Calculations on Sc2Zr3CoNi4Sn5 [C2] with r²SCAN yield a volume of the conventional unit cell of 579.9 Å³ and a number of atoms in the cell of 30.